Q: What does r2SCAN+rVV10 give for AgAlCr4Te8 (F-43m, No. 216)?
A: The bulk-to-shear modulus ratio is 2.40, the longitudinal elastic wave velocity (vl) is 3.91 km/s, the transverse sound velocity is 2.02 km/s, the vm is 2.26 km/s, the ΘD is 225 K and the lower limit of lattice thermal conductivity is 0.49 W m-1 K-1.

Task: estimate the r2SCAN+rVV10 result for NiSeCl (Pmmn, No. 59) (remark: metallic, and in good metals electrons carry most of the heat).
Answer: bulk-to-shear modulus ratio 1.47, longitudinal elastic wave velocity (vl) 3.76 km/s, transverse sound velocity 2.25 km/s, vm 2.49 km/s, ΘD 277 K and lower limit of lattice thermal conductivity 0.64 W m-1 K-1